Simulation summary

When CaTe (Fm-3m) is measured, the density is 4.33 g/cm³ (B1) and the cohesive energy is 662 kJ/mol (heats of formation). Within r²SCAN, rock-salt calcium telluride is found to have a theoretical density of 4.29 g/cm^3, an E_hull (compound itself excluded from the hull) of -1006 meV/atom and an atomisation energy per atom of 4.10 eV/atom.
Zr5BSb3 (P6_3/mcm, No. 193) was studied in r²SCAN, where its unscreened free-carrier plasma energy ħω_p equals 2.43 eV, its minimum principal-axis bare plasma energy ħω_p,min equals 2.24 eV, its energy of the lowest plasmon mode equals 17.53 eV, its α_s (opaque sample) equals 45 %, its VLT (10 nm film) equals 24 % and its spectral width of the hyperbolic regime equals 0.00 eV.
YBO2Te (Cmc21) (at 300 K) was studied in r²SCAN, where its wavenumber below which modes carry 50% of the heat in a polycrystal with 100 nm grains equals 77 1/cm and its wavenumber below which modes carry 90% of the heat in a polycrystal with 100 nm grains equals 632 1/cm.
Na2ScInCl6 (R3, No. 146) (in the Na2ScInBr6 lattice) was studied in AK13, where its direction-averaged optical dielectric constant equals 2.496, its isotropically averaged refractive index n(λ → ∞) equals 1.580 and its refractive index difference n_e − n_o equals -0.027.
Within r²SCAN shifted to the HSE06 gap, BaNb(BO3)2 (R-3, No. 148) is found to have a refractive index perpendicular to the c axis at 589 nm of 2.57 and an index of refraction along c at a wavelength of 589 nm of 1.85.
Within PET-OMAD-S (machine-learned potential), Sr3CaHg8 (Cm, No. 8) is found to have an enthalpy of formation of -0.56 eV/atom.
UPd5Al2 (I4/mmm, No. 139) was studied in r²SCAN, where its L* value equals 74, its CIELAB a* (+ red, − green) equals -1, its CIE b* equals -3 and its CIE 1976 a,b chroma equals 3.
Within HSE06 with spin–orbit coupling, Mg2ZnP2 (P3m1) is found to have an undoped Seebeck coefficient at 900 K of -450 μV K⁻¹.
Hf6NiAl2 (P-62m, No. 189) was studied in r²SCAN, where its Re ε_r at 633 nm wavelength equals 5.1 and its ε″(633 nm) equals 22.
Within r²SCAN, interstitial F diffusion in anatase titanium dioxide (q = +1) (remark: At the highest saddle the closed shell isn't the lowest electronic state) is found to have a migration barrier within the (0 0 1) plane of 2.72 eV and an upper-bound estimate of the three-dimensional migration energy barrier of 2.94 eV.
zinc oxide was studied in LDA, where its lowest optical phonon frequency at Γ (imaginary shown as negative) equals 88.64 1/cm.
Within r²SCAN+rVV10, CsSbS6 (P21/c) is found to have a second-order elastic constant C44 of 10.3 GPa, a second-order elastic constant C55 of 8.4 GPa, a second-order elastic constant C66 of 6.1 GPa, a second-order elastic constant C15 of -2.7 GPa, a second-order elastic constant C25 of -1.9 GPa and a second-order elastic constant C35 of -1.9 GPa.
Within r²SCAN, LaAu11Al (C2/m, No. 12) is found to have a La-site V_zz of -2.53 ×10²¹ V/m², an EFG asymmetry parameter η at the La site of 0.05, an abs(C_Q) for La of 12.6 MHz, a highest NQR transition frequency for La of 2.70 MHz, an Al-site V_zz of -2.18 ×10²¹ V/m² and an EFG asymmetry parameter η at the Al site of 0.06.
Within PBEsol, Ru2NiCu5(11-20) (P3m1, No. 156) (5.1 Å thick film) is found to have a workfunction of 4.54 eV.
Within r²SCAN+U, iron dititanate (Cmcm, No. 63) is found to have an enthalpy of formation of -2.86 eV/atom.
Within HSE06, C10H18MnN4O10 (C2/m, No. 12) is found to have a computed VBM–CBM gap of 2.70 eV.